First-principles data

1. BaLaIn4 (F-43m): r²SCAN interband imaginary permittivity ε″ at 3 eV 16, interband imaginary permittivity ε″ at 5 eV 4.5
2. scandium ruthenium telluride Sc4RuTe (No. 11): r²SCAN interband imaginary permittivity ε″ at 0.5 eV 60, interband imaginary permittivity ε″ at 0.75 eV 40, interband imaginary permittivity ε″ at 1 eV 30, interband imaginary permittivity ε″ at 1.25 eV 24, interband imaginary permittivity ε″ at 1.5 eV 20, interband imaginary permittivity ε″ at 2 eV 16
3. TiSiAs (No. 129): r²SCAN interband imaginary permittivity ε″ at 0.5 eV 20, interband imaginary permittivity ε″ at 0.75 eV 18, interband imaginary permittivity ε″ at 1 eV 15, interband imaginary permittivity ε″ at 1.25 eV 13, interband imaginary permittivity ε″ at 1.5 eV 14, interband imaginary permittivity ε″ at 2 eV 16
4. intermetallic CaSc5Ga6 (No. 12): r²SCAN interband imaginary permittivity ε″ at 0.5 eV 30, interband imaginary permittivity ε″ at 0.75 eV 29, interband imaginary permittivity ε″ at 1 eV 31, interband imaginary permittivity ε″ at 1.25 eV 29, interband imaginary permittivity ε″ at 1.5 eV 28, interband imaginary permittivity ε″ at 2 eV 23
5. intermetallic Hf2Pt3Au3 (No. 155): r²SCAN interband imaginary permittivity ε″ at 0.5 eV 41, interband imaginary permittivity ε″ at 0.75 eV 33, interband imaginary permittivity ε″ at 1 eV 23, interband imaginary permittivity ε″ at 1.25 eV 21, interband imaginary permittivity ε″ at 1.5 eV 17, interband imaginary permittivity ε″ at 2 eV 22
6. strontium nickel germanide Sr2Ni2Ge (No. 15): r²SCAN interband imaginary permittivity ε″ at 0.5 eV 45, interband imaginary permittivity ε″ at 0.75 eV 32, interband imaginary permittivity ε″ at 1 eV 26, interband imaginary permittivity ε″ at 1.25 eV 20, interband imaginary permittivity ε″ at 1.5 eV 19, interband imaginary permittivity ε″ at 2 eV 14
7. intermetallic V6CoNi (No. 200): r²SCAN interband imaginary permittivity ε″ at 3 eV 18, interband imaginary permittivity ε″ at 5 eV 9.8
8. intermetallic YPt3Ga2 (No. 194): r²SCAN interband imaginary permittivity ε″ at 0.5 eV 64, interband imaginary permittivity ε″ at 0.75 eV 57, interband imaginary permittivity ε″ at 1 eV 36, interband imaginary permittivity ε″ at 1.25 eV 20, interband imaginary permittivity ε″ at 1.5 eV 15, interband imaginary permittivity ε″ at 2 eV 8.2
9. ZrPTe (No. 129): r2SCAN+rVV10 interband imaginary permittivity ε″ at 0.5 eV 13, interband imaginary permittivity ε″ at 0.75 eV 7.5, interband imaginary permittivity ε″ at 1 eV 7.1, interband imaginary permittivity ε″ at 1.25 eV 8.7, interband imaginary permittivity ε″ at 1.5 eV 7.9, interband imaginary permittivity ε″ at 2 eV 7.8
10. intermetallic MgNi5Al4 (No. 123): r²SCAN interband imaginary permittivity ε″ at 3 eV 11, interband imaginary permittivity ε″ at 5 eV 7.8
11. HfZr2RhAu2Al3 (Amm2): r²SCAN interband imaginary permittivity ε″ at 0.5 eV 40, interband imaginary permittivity ε″ at 0.75 eV 31, interband imaginary permittivity ε″ at 1 eV 30, interband imaginary permittivity ε″ at 1.25 eV 30, interband imaginary permittivity ε″ at 1.5 eV 28, interband imaginary permittivity ε″ at 2 eV 19
12. intermetallic RhIr3 (No. 139): r²SCAN interband imaginary permittivity ε″ at 0.5 eV 133, interband imaginary permittivity ε″ at 0.75 eV 73, interband imaginary permittivity ε″ at 1 eV 51, interband imaginary permittivity ε″ at 1.25 eV 42, interband imaginary permittivity ε″ at 1.5 eV 40, interband imaginary permittivity ε″ at 2 eV 36
13. intermetallic Mo2PdPt3 (No. 25): r²SCAN interband imaginary permittivity ε″ at 3 eV 31, interband imaginary permittivity ε″ at 5 eV 8.5
14. strontium rhodium antimonide Sr3Rh2Sb3 (No. 63): r2SCAN+rVV10 interband imaginary permittivity ε″ at 0.5 eV 35, interband imaginary permittivity ε″ at 0.75 eV 19, interband imaginary permittivity ε″ at 1 eV 15, interband imaginary permittivity ε″ at 1.25 eV 13, interband imaginary permittivity ε″ at 1.5 eV 16, interband imaginary permittivity ε″ at 2 eV 8.7
15. intermetallic Sc6RuSn2 (No. 189): r²SCAN interband imaginary permittivity ε″ at 0.5 eV 58, interband imaginary permittivity ε″ at 0.75 eV 48, interband imaginary permittivity ε″ at 1 eV 33, interband imaginary permittivity ε″ at 1.25 eV 24, interband imaginary permittivity ε″ at 1.5 eV 17, interband imaginary permittivity ε″ at 2 eV 15
16. intermetallic La2PdSn6 (No. 38): r²SCAN interband imaginary permittivity ε″ at 3 eV 16, interband imaginary permittivity ε″ at 5 eV 7.6